First-principles data

## Ag-Zn-Ga compound Ag3Zn3Ga2 (C2/m)
PBEsol results
unit cell volume (16 atoms): 252.8 Å³

## La2Ag3AuAl4 (P-4m2)
r2SCAN results
unit cell volume: 212.1 Å³
number of atoms in the cell: 10
volume per atom: 21.21 Å³

## CsPbBr3 (P4/mbm)
HSE06 results
unit cell volume: 413.1 Å³
number of formula units Z: 2
volume per atom: 41.31 Å³

## Al-Cu compound Al2Cu3 (R-3m)
r²SCAN+rVV10 results
unit cell volume (hexagonal axes, Z = 3): 194.7 Å³

## Sc2RuIn (P4/mmm)
r2SCAN results
unit cell volume (4 atoms): 77.46 Å³

## tetragonal YLiO2
PBEsol results
unit cell volume (Z = 4): 201.0 Å³

## lanthanum gallium nitride (LaGaN) (Cmcm)
r2SCAN results
unit cell volume (Z = 4): 219.1 Å³
volume per atom: 18.26 Å³

## In2Al2P3As (R3m)
PBEsol+SOC results
unit cell volume (hexagonal axes): 561.6 Å³
number of formula units Z: 3